{"compound": "EuSbO4", "space_group": "P21/c", "system": "600 K", "method": "r²SCAN", "lattice thermal conductivity along the a axis within a single 100 nm grain [W m-1 K-1]": 1.6, "single-grain lattice thermal conductivity κ_l (b axis, 100 nm grain) [W m-1 K-1]": 2.6, "intragranular κ_lat along the c axis (grain size 100 nm) [W m-1 K-1]": 2.7}
{"compound": "Ba2SnO4 (001) (I4/mmm) covered by FeAl6 (100) (Cmcm)", "method": "r2SCAN+rVV10", "remark": "this method failed a lab check: work of separation", "ideal work of separation (W_sep) [J/m²]": 1.02}